DFT results

[PBEsol0] Au2KCs3AsP (Pm, No. 6): computed smallest direct gap = 2.099 eV
[r²SCAN] Cu2ScAs2 (P-3m1, No. 164): quadrupole coupling size (Cu) = 3.55 MHz, highest NQR line (Cu) = 1.78 MHz, field gradient Vzz (As) = 2.25 ×10²¹ V/m², field gradient's asymmetry (As) = 0.00, quadrupole coupling size (As) = 16.9 MHz, highest NQR line (As) = 8.45 MHz
[r2SCAN+rVV10 shifted to the HSE06 gap] AgHg2O2(NO3) (Pnma): refractive index at 589 nm (along a) = 2.22, refractive index at 589 nm (along b) = 2.40, refractive index at 589 nm (along c) = 2.21
[r2SCAN+rVV10] SrLiBr3 (C2/c, No. 15): hole mass (along b) = 1.3 m_e, hole mass (at 9° from c) = 2.7 m_e, hole mass (at 9° from the normal to the bc plane) = 9.6 m_e
[r²SCAN] Fe3CrZr2 (P6_3/mmc, No. 194): states at the Fermi level per eV per atom of its element (Zr 4d) = 0.73, states at the Fermi level per eV per atom of its element (Cr 3d) = 1.00, states at the Fermi level per eV per atom of its element (Fe 3d) = 0.54
[r2SCAN+U shifted to the HSE06 gap] CaV2O4 (Fddd): refractive index at long wavelengths = 2.04, electronic permittivity = 4.14, refractive index at 589 nm = 2.11, birefringence at long wavelengths = 0.115, birefringence at 589 nm = 0.137, onset of direct absorption at 1 per μm = 2.77 eV
[r2SCAN+rVV10] Cd2Br3F (C2/m), at 300 K: frequency below which heat is carried in 100 nm grains (50%) = 40 cm-1, frequency below which heat is carried in 100 nm grains (90%) = 86 cm-1
[LDA] ZnMgO2 (P3m1, No. 156), ε_biax = +1% in the (0001) plane: volume = 11.6 Å³ per atom
[r²SCAN] NaTlCrO4 (P21/m): hole mass (at 2° from c) = 0.92 m_e, hole mass (at 2° from the normal to the bc plane) = 1.7 m_e, hole mass (along b) = 5.8 m_e
[r²SCAN] amorphous Zr72Hf28 oxynitride with 16% N (remark: a learned potential made the glass): static dielectric constant = 23.967
[r2SCAN+U] PuSrRbCl6 (P-31c, No. 163): other spins edge below the valence band top = 1.95 eV, other spins edge above the conduction band bottom = 1.68 eV
[SevenNet-l3i5 (machine-learned potential)] Cu2Co5Ru (Immm, No. 71): elastic Debye temperature = 423.5 K
[r2SCAN+rVV10] BeIBr (Ima2, No. 46): distance to the next valence band = 0.15 eV
[HSE06+D3] orthorhombic antimony selenide, uniaxial [001] strain of +2%, laterally clamped: mean distance to the nearest neighbour = 2.616 Å, shortest distance from Sb to its first shell of neighbours = 2.578 Å, longest distance from Sb to its first shell of neighbours = 2.962 Å
[r2SCAN+U+rVV10] CuTlK2Br5 (Cmc2_1, No. 36): formation energy = -1.21 eV per atom
[AM05] AgAuZr2 (P4/mmm, No. 123): computed band gap = 0.00 eV